DFT results

With HSE06+D3, we obtain for monoclinic CdAl2PoTe3 in Cm, monoclinic a magnetic moment per formula unit of 0.00 μB.